Calculated properties

HSE06 run on Cs₃Ca₂At₂Cl₅ in I4/mmm, #139 finished: calculated least direct gap = 4.80 eV, calculated band gap with spin-orbit coupling = 3.93 eV, calculated least direct gap with spin-orbit coupling = 3.93 eV
r2SCAN+rVV10 run on Ba₂Ag₄Bi₃Sb in P4̄m2, #115 finished: states at the Fermi level per eV per atom of its element (Ba 5d) = 0.25, states at the Fermi level per eV per atom of its element (Ag 4d) = 0.089, states at the Fermi level per eV per atom of its element (Bi 6s) = 0.016, states at the Fermi level per eV per atom of its element (Bi 6p) = 0.60, states at the Fermi level per eV per atom of its element (Sb 5s) = 0.051, states at the Fermi level per eV per atom of its element (Sb 5p) = 0.46